Crystal, Symmetry, Method, Unit-cell edge length a [Å], Cell parameter along the c axis [Å], Mass density [g/cm^3], Average nearest-neighbour interatomic distance [Å]
MoCo2Al, P4/mmm, PBE, 2.719, 6.623, 8.166, 2.499